intermetallic La₂PtCuAu [P2₁/m]; r²SCAN; spectral extent of optical hyperbolicity 0.00 eV; avg. Im ε_inter for λ from 800 to 2500 nm 40
potassium nitrate [R3m]; r²SCAN; E_above_hull 0.0 meV/atom; energy of cohesion 3.89 eV/atom; calculated density 2.22 g cm⁻³ [expt.: KNO3 (Pnma): cohesive energy = 1804.1 kJ/mol (298 K), density = 2.1 g/cm³ (specific gravity)]
sodium thallium lead chloride (NaTlPbCl₆) [P-31c]; r²SCAN+rVV10; principal EFG component Vzz at the Pb site 7.63 ×10²¹ V/m²; lead electric field gradient (EFG) asymmetry parameter 0.00; principal EFG component Vzz at the Cl site 11.8 ×10²¹ V/m²; chlorine electric field gradient (EFG) asymmetry parameter 0.83; absolute value of the nuclear quadrupole coupling constant of chlorine 23.3 MHz; highest-frequency Cl NQR line 12.9 MHz
Pt5AlSn [P4/mmm]; r²SCAN+SOC; formation energy -0.5 eV/atom